Computed values

the iron indium aluminum oxide FeIn₂AlO₆ (space group R3) (at 600 K) was studied in r2SCAN+U, where its lattice thermal conductivity equals 5.0 W/(m·K), its isotope-pure lattice thermal conductivity (LTC) equals 5.0 W/(m·K), its lattice thermal conductivity κL for 100 nm grains equals 3.4 W/(m·K), its thermal diffusivity α (lattice only) equals 1.4 mm²/s, its volumetric heat capacity at constant volume equals 3.55 MJ/(m³ K) and its anharmonic phonon linewidth as a percentage of phonon frequency (weighted by heat capacity) equals 4.0.

the francium gadolinium zinc telluride FrGdZnTe₃ (space group Cmcm) was studied in HSE, where its calculated direct band gap equals 2.11 eV and its calculated electronic band gap Eg with SOC included equals 1.88 eV.

Within r2SCAN with spin–orbit coupling, free carriers (electrons) in K₃NO₄ (space group Pnma) is found to have a peak thermoelectric power factor per relaxation time at 300 K of 3.1 ×10¹⁰ W/(m K² s), a peak thermoelectric power factor per relaxation time at 600 K of 8.5 ×10¹⁰ W/(m K² s) and a peak thermoelectric power factor per relaxation time at 900 K of 14 ×10¹⁰ W/(m K² s).

Ga₂BAsS₂ (space group P3m1) was studied in HSE, where its calculated direct band gap equals 2.81 eV.

Ti on the Nb site in sulvanite-type Cu₃NbTe₄ was studied in r2SCAN+rVV10 with HSE06 band edges, where its E(0/−1) - E_VBM equals 0.09 eV and its E_CBM - E(0/−1) equals 1.43 eV.

the strontium magnesium phosphide Sr₂MgP₂ (space group Cmc2₁) was studied in the study of doping limits (r2SCAN, against HSE06's band edges), where its upper limit of the Fermi level under n-type doping, measured down from the CBM equals -0.20 eV.

intermetallic PrZnGa (space group P6₃/mmc) was studied in r²SCAN, where its bare conduction-electron plasma energy Ep equals 3.25 eV, its minimum unscreened plasma energy over polarizations equals 2.06 eV, its energy of the lowest-lying plasmon equals 12.98 eV, its localised surface plasmon Q factor (−ε1/ε2) for 633 nm light equals 0.01, its αs (opaque sample) equals 48 % and its VLT (10 nm film) equals 38 %.

Within r2SCAN+rVV10, K(NH₃)₂NH₂ (space group C222₁) is found to have a vibrational Helmholtz free energy at 50 K of 225 meV per atom, a vibrational Helmholtz free energy at 100 K of 223 meV per atom, a vibrational Helmholtz free energy at 200 K of 216 meV per atom, a vibrational Helmholtz free energy at 298 K of 203 meV per atom, a vibrational Helmholtz free energy at 600 K of 140 meV per atom and a vibrational Helmholtz free energy at 1000 K of 19 meV per atom.